[r²SCAN] Y2Rh2Al [C2/c, no. 15]: single-crystal elastic constant C44 = 33.5 GPa, single-crystal elastic constant C55 = 32.3 GPa, single-crystal elastic constant C66 = 46.0 GPa, single-crystal elastic constant C15 = -19.0 GPa, single-crystal elastic constant C25 = 11.9 GPa, single-crystal elastic constant C35 = 2.2 GPa
[r²SCAN] lithium indium diphosphate [P21, no. 4]: single-crystal elastic constant C44 = 49.0 GPa, single-crystal elastic constant C55 = 35.1 GPa, single-crystal elastic constant C66 = 55.3 GPa, single-crystal elastic constant C15 = -25.6 GPa, single-crystal elastic constant C25 = -23.3 GPa, single-crystal elastic constant C35 = -20.6 GPa
[r²SCAN] ScFe6Ga6 [Immm]: single-crystal elastic constant C11 = 255 GPa, single-crystal elastic constant C12 = 60.5 GPa, single-crystal elastic constant C13 = 92.1 GPa, single-crystal elastic constant C22 = 275 GPa, single-crystal elastic constant C23 = 54.1 GPa, single-crystal elastic constant C33 = 261 GPa
[r²SCAN] Mg3Ag4Ga2 [C2/m, no. 12]: single-crystal elastic constant C46 = 3.5 GPa
[r²SCAN] Sr2Cu2TeO6Br2 [P21/c]: single-crystal elastic constant C11 = 64.3 GPa, single-crystal elastic constant C12 = 38.2 GPa, single-crystal elastic constant C13 = 21.7 GPa, single-crystal elastic constant C22 = 149 GPa, single-crystal elastic constant C23 = 49.1 GPa, single-crystal elastic constant C33 = 117 GPa
[r2SCAN+rVV10] C3HClS3 [P21/c, no. 14]: single-crystal elastic constant C44 = 5.6 GPa, single-crystal elastic constant C55 = 3.0 GPa, single-crystal elastic constant C66 = 8.7 GPa, single-crystal elastic constant C15 = -0.2 GPa, single-crystal elastic constant C25 = 1.5 GPa, single-crystal elastic constant C35 = 2.2 GPa
[r2SCAN+U] AgZnNi2F8 [C2/m, no. 12]: single-crystal elastic constant C44 = 21.1 GPa, single-crystal elastic constant C55 = 40.7 GPa, single-crystal elastic constant C66 = 10.4 GPa, single-crystal elastic constant C15 = 12.1 GPa, single-crystal elastic constant C25 = 5.0 GPa, single-crystal elastic constant C35 = 2.5 GPa
[r²SCAN] BiCuW2O8 [P-1, no. 2]: single-crystal elastic constant C24 = 2.2 GPa, single-crystal elastic constant C25 = 10.1 GPa, single-crystal elastic constant C26 = -38.7 GPa, single-crystal elastic constant C34 = 8.5 GPa, single-crystal elastic constant C35 = -13.8 GPa, single-crystal elastic constant C36 = -20.1 GPa
[r²SCAN] AgTeO4 [P21/c, no. 14]: single-crystal elastic constant C46 = -35.9 GPa
[r²SCAN] Sr2Pt6AlB [R-3m, no. 166]: single-crystal elastic constant C11 = 195 GPa, single-crystal elastic constant C12 = 87.9 GPa, single-crystal elastic constant C13 = 113 GPa, single-crystal elastic constant C33 = 190 GPa, single-crystal elastic constant C44 = 52.4 GPa, single-crystal elastic constant C14 = -15.5 GPa
[r2SCAN+rVV10] MnZrTe3 [P21/m, no. 11]: single-crystal elastic constant C44 = 37.1 GPa, single-crystal elastic constant C55 = 17.0 GPa, single-crystal elastic constant C66 = 34.6 GPa, single-crystal elastic constant C15 = -6.9 GPa, single-crystal elastic constant C25 = -6.5 GPa, single-crystal elastic constant C35 = -22.2 GPa
[r2SCAN+rVV10] Ba2MnS3 [Pnma]: single-crystal elastic constant C11 = 72.4 GPa, single-crystal elastic constant C12 = 37.0 GPa, single-crystal elastic constant C13 = 30.3 GPa, single-crystal elastic constant C22 = 87.2 GPa, single-crystal elastic constant C23 = 28.5 GPa, single-crystal elastic constant C33 = 84.6 GPa
[r2SCAN+rVV10] ScPSe2S2 [P-1, no. 2]: single-crystal elastic constant C45 = 2.8 GPa, single-crystal elastic constant C46 = -1.7 GPa, single-crystal elastic constant C56 = 1.2 GPa
[r2SCAN+rVV10] InGa3Te4 [P63mc]: single-crystal elastic constant C11 = 72.9 GPa, single-crystal elastic constant C12 = 20.0 GPa, single-crystal elastic constant C13 = 9.4 GPa, single-crystal elastic constant C33 = 29.1 GPa, single-crystal elastic constant C44 = 9.2 GPa
[r²SCAN] KFe2Se3 [Cmcm, no. 63]: single-crystal elastic constant C11 = 31.6 GPa, single-crystal elastic constant C12 = 12.1 GPa, single-crystal elastic constant C13 = 11.5 GPa, single-crystal elastic constant C22 = 25.2 GPa, single-crystal elastic constant C23 = 8.6 GPa, single-crystal elastic constant C33 = 60.7 GPa
[r²SCAN] Ag2ZnPdF6 [P21/c, no. 14]: single-crystal elastic constant C44 = 19.8 GPa, single-crystal elastic constant C55 = 32.3 GPa, single-crystal elastic constant C66 = 16.7 GPa, single-crystal elastic constant C15 = 29.9 GPa, single-crystal elastic constant C25 = 16.0 GPa, single-crystal elastic constant C35 = 7.6 GPa
[r²SCAN] Ir5Ga6 [Immm, no. 71]: single-crystal elastic constant C11 = 334 GPa, single-crystal elastic constant C12 = 146 GPa, single-crystal elastic constant C13 = 143 GPa, single-crystal elastic constant C22 = 360 GPa, single-crystal elastic constant C23 = 146 GPa, single-crystal elastic constant C33 = 303 GPa
[r²SCAN] Zr3TaZn8 [R3m, no. 160]: single-crystal elastic constant C11 = 231 GPa, single-crystal elastic constant C12 = 72.8 GPa, single-crystal elastic constant C13 = 71.6 GPa, single-crystal elastic constant C33 = 233 GPa, single-crystal elastic constant C44 = 76.8 GPa, single-crystal elastic constant C14 = -0.7 GPa
[r²SCAN] Sr2InGe [P21/m]: single-crystal elastic constant C11 = 64.6 GPa, single-crystal elastic constant C12 = 18.2 GPa, single-crystal elastic constant C13 = 19.0 GPa, single-crystal elastic constant C22 = 78.7 GPa, single-crystal elastic constant C23 = 20.7 GPa, single-crystal elastic constant C33 = 62.4 GPa
[r²SCAN] Y2Ni3AlGe4 [P-4m2, no. 115]: single-crystal elastic constant C11 = 195 GPa, single-crystal elastic constant C12 = 58.3 GPa, single-crystal elastic constant C13 = 105 GPa, single-crystal elastic constant C33 = 177 GPa, single-crystal elastic constant C44 = 58.9 GPa, single-crystal elastic constant C66 = 54.8 GPa
[r²SCAN] ZrZn2Ge2 [Cmcm, no. 63]: single-crystal elastic constant C44 = 35.5 GPa, single-crystal elastic constant C55 = 84.2 GPa, single-crystal elastic constant C66 = 43.6 GPa
[r²SCAN] Sc2Pd4ZnIn [R-3m]: single-crystal elastic constant C11 = 201 GPa, single-crystal elastic constant C12 = 108 GPa, single-crystal elastic constant C13 = 92.3 GPa, single-crystal elastic constant C33 = 213 GPa, single-crystal elastic constant C44 = 30.7 GPa, single-crystal elastic constant C14 = -20.8 GPa
[r²SCAN] MnAuZn2 [Fm-3m, no. 225] (remark: elastically unstable): single-crystal elastic constant C11 = 119 GPa, single-crystal elastic constant C12 = 122 GPa, single-crystal elastic constant C44 = 82.7 GPa
[r2SCAN+U] CoMn(PO4)2 [P21/m]: single-crystal elastic constant C44 = 40.3 GPa, single-crystal elastic constant C55 = 53.6 GPa, single-crystal elastic constant C66 = 29.8 GPa, single-crystal elastic constant C15 = 3.3 GPa, single-crystal elastic constant C25 = -4.3 GPa, single-crystal elastic constant C35 = 2.2 GPa